Simulation summary

crystal  symmetry  functional  remark  net moment [μB/formula unit]
Lu2NiO5  Immm  r2SCAN+U  the magnetic order is undecided  0.00
orthorhombic GdMoC<sub>3</sub>  Pmmn  PBE+U  -  0.00
monoclinic VMo<sub>2</sub>C<sub>2</sub>  C2/m  r²SCAN  -  0.00
triclinic CuAlSnF<sub>7</sub>  P1  r2SCAN+rVV10  -  0.00
cubic MnSi<sub>2</sub>  Fm-3m  AM05+SOC  another spin order may be lower  1.59
hexagonal CdBr<sub>2</sub>  P6<sub>3</sub>mc  r2SCAN+D4  -  0.00
CoMoN2  P63mc  WC  another spin order may be lower  2.38
monoclinic CrCl<sub>3</sub>  C2/m  B3LYP  it relaxed far from the starting structure  3.0
antiperovskite Fe<sub>3</sub>ZnC  -  GGA-PBEsol  -  4.06
monoclinic CuMg<sub>9</sub>O<sub>10</sub>  C2/m  r²SCAN  -  0.00
orthorhombic AlSbCl<sub>8</sub>  Cmcm  r2SCAN+D4  -  0.00
BeRe2O8  P-3m1  vdW-DF3-opt2  -  0.00
Sr2CaF6  Immm  r²SCAN  -  0.00
NbW3  Fm-3m  r²SCAN  -  0.00
NbFeRu2  Fm-3m  r²SCAN  -  4.8
tetragonal ZrV<sub>2</sub>Ga<sub>4</sub>  I4/mmm  r²SCAN  -  0.00
trigonal SrLa<sub>2</sub>Ru  P-3m1  r²SCAN  -  0.23
tetragonal SrRu<sub>2</sub>B<sub>2</sub>  I4/mmm  r²SCAN  -  0.00
hexagonal TaV<sub>4</sub>P<sub>5</sub>  P-6m2  r²SCAN  -  0.00
KCu4Se3  P4/mmm  r²SCAN  -  0.00
orthorhombic Sb<sub>6</sub>O<sub>13</sub>  Imm2  r2SCANh  -  0.00
Cr2Ni3Pt3  Fmmm  r²SCAN  another spin order may be lower  7.72
ThTc2B2  Fddd  r²SCAN  the magnetic order is undecided  0.53
monoclinic Na<sub>3</sub>CeSb<sub>2</sub>Te<sub>6</sub>  C2/m  r2SCAN+rVV10  -  0.00
orthorhombic Ba<sub>2</sub>YGaTe<sub>5</sub>  Cmc2<sub>1</sub>  r²SCAN  -  0.00
Cu3GaAl10O18  C2/m  r²SCAN  -  0.00
CaRuO3  Imma  GGA-PBE  another spin order may be lower  1.83
hexagonal W<sub>3</sub>ZnC<sub>2</sub>N<sub>2</sub>  P6<sub>3</sub>/mmc  r²SCAN  -  0.00
tetragonal NaTiNb<sub>2</sub>O<sub>6</sub>  P4/mmm  GGA-PBE  another spin order may be lower  2.17
Co3Ti3SbTe3  R3m  r2SCAN+rVV10  -  0.00
orthorhombic Ac<sub>3</sub>Ir  Pnma  r²SCAN  -  0.00
triclinic Ga<sub>2</sub>Al<sub>4</sub>CrV<sub>4</sub>SiO<sub>24</sub>  P1  r²SCAN  -  0.00